According to r2SCAN, the niobium tungsten boride Nb2WB2 (#127) has an energy above hull (E_hull) of 0.0 meV per atom, an energy of cohesion of 7.33 eV atom⁻¹, a D(EF) of 0.25 per eV per atom, a γ_bare of 2.95 mJ/(mol K²), a crystallographic density Dx of 10.6 g/cm3 and a formation enthalpy with spin-orbit coupling of -0.682 eV atom⁻¹.
At the r2SCAN level, SrAu2Sn (P63/mmc) shows an energy above hull (E_hull) of 59 meV per atom, an energy of cohesion of 3.58 eV atom⁻¹, a D(EF) of 0.42 per eV per atom, a γ_bare of 4.00 mJ/(mol K²), a crystallographic density Dx of 9.88 g/cm3 and a formation enthalpy with spin-orbit coupling of -0.598 eV atom⁻¹.
At the r2SCAN level, the Sc-Mo-Al compound ScMoAl (#74) shows an energy above hull (E_hull) of 29 meV per atom, an energy of cohesion of 4.74 eV atom⁻¹, a D(EF) of 0.69 per eV per atom, a γ_bare of 4.89 mJ/(mol K²) and a crystallographic density Dx of 5.17 g/cm3.
According to r2SCAN, MgRh3Sn2 (Cmmm) has an energy above hull (E_hull) of 68 meV per atom, an energy of cohesion of 4.63 eV atom⁻¹, a D(EF) of 0.30 per eV per atom, a γ_bare of 4.26 mJ/(mol K²), a crystallographic density Dx of 9.83 g/cm3 and a formation enthalpy with spin-orbit coupling of -0.535 eV atom⁻¹.
At the r2SCAN level, the Ti-Ni-Pt compound TiNiPt2 (#139) shows an energy above hull (E_hull) of 19 meV per atom, an energy of cohesion of 5.98 eV atom⁻¹, a D(EF) of 0.54 per eV per atom, a γ_bare of 5.12 mJ/(mol K²), a crystallographic density Dx of 14.76 g/cm3 and a formation enthalpy with spin-orbit coupling of -0.791 eV atom⁻¹.
According to r2SCAN, the Li-Cu-Zn compound LiCuZn6 (#25) has an energy above hull (E_hull) of 16 meV per atom, an energy of cohesion of 1.91 eV atom⁻¹, a D(EF) of 0.21 per eV per atom, a γ_bare of 4.00 mJ/(mol K²) and a crystallographic density Dx of 7.16 g/cm3.
According to r2SCAN, the thallium rhodium protactinium sulfide TlRhPaS3 (#63) has an energy above hull (E_hull) of 0.0 meV per atom, an energy of cohesion of 5.01 eV atom⁻¹, a D(EF) of 0.16 per eV per atom, a γ_bare of 2.22 mJ/(mol K²), a crystallographic density Dx of 7.58 g/cm3 and a formation enthalpy with spin-orbit coupling of -1.199 eV atom⁻¹.
According to r2SCAN, the Hf-Nb-Mo compound HfNb2Mo8 (#12) has an energy above hull (E_hull) of 39 meV per atom, an energy of cohesion of 5.91 eV atom⁻¹, a D(EF) of 0.49 per eV per atom, a γ_bare of 12.9 mJ/(mol K²), a crystallographic density Dx of 10.41 g/cm3 and a formation enthalpy with spin-orbit coupling of -0.072 eV atom⁻¹.
At the r2SCAN level, VCo4Ni15 (P4/mmm) shows an energy above hull (E_hull) of 32 meV per atom, an energy of cohesion of 4.69 eV atom⁻¹, a D(EF) of 1.11 per eV per atom, a γ_bare of 52.2 mJ/(mol K²) and a crystallographic density Dx of 9.05 g/cm3.
According to r2SCAN, the Sc-Rh-Pt-Sn compound ScRhPtSn (#119) has an energy above hull (E_hull) of 57 meV per atom, an energy of cohesion of 5.53 eV atom⁻¹, a D(EF) of 0.26 per eV per atom, a γ_bare of 2.48 mJ/(mol K²), a crystallographic density Dx of 11.36 g/cm3 and a formation enthalpy with spin-orbit coupling of -0.912 eV atom⁻¹.
At the r2SCAN level, the Cr-Fe-Ni compound Cr3FeNi12 (#123) shows an energy above hull (E_hull) of 23 meV per atom, an energy of cohesion of 4.45 eV atom⁻¹, a D(EF) of 1.06 per eV per atom, a γ_bare of 40.2 mJ/(mol K²) and a crystallographic density Dx of 8.68 g/cm3.
According to r2SCAN, the La-Ni-Al compound LaNi5Al7 (#44) has an energy above hull (E_hull) of 112 meV per atom, an energy of cohesion of 4.57 eV atom⁻¹, a D(EF) of 0.35 per eV per atom, a γ_bare of 10.7 mJ/(mol K²) and a crystallographic density Dx of 5.55 g/cm3.
According to r²SCAN+U+rVV10, Cs3NaTi2Cl9 (C2/m) has an energy above hull (E_hull) of 19 meV per atom, a D(EF) of 0.19 per eV per atom, a γ_bare of 6.6 mJ/(mol K²) and a crystallographic density Dx of 3.41 g/cm3.
At the r2SCAN level, the Dy-Mg-In compound DyMgIn (#189) shows an energy above hull (E_hull) of 0.0 meV per atom, a D(EF) of 0.13 per eV per atom, a γ_bare of 0.93 mJ/(mol K²) and a crystallographic density Dx of 6.63 g/cm3.
According to r2SCAN, the scandium tungsten gallium carbide Sc4W2Ga3C3 (#15) has an energy above hull (E_hull) of 0.0 meV per atom, an energy of cohesion of 5.91 eV atom⁻¹, a D(EF) of 0.36 per eV per atom, a γ_bare of 10.2 mJ/(mol K²), a crystallographic density Dx of 7.23 g/cm3 and a formation enthalpy with spin-orbit coupling of -0.621 eV atom⁻¹.
According to r2SCAN, the actinium plutonium nitride Ac2PuN4 (#139) has an energy above hull (E_hull) of 4 meV per atom, an energy of cohesion of 5.50 eV atom⁻¹, a D(EF) of 0.27 per eV per atom, a γ_bare of 4.55 mJ/(mol K²), a crystallographic density Dx of 10.4 g/cm3 and a formation enthalpy with spin-orbit coupling of -1.359 eV atom⁻¹.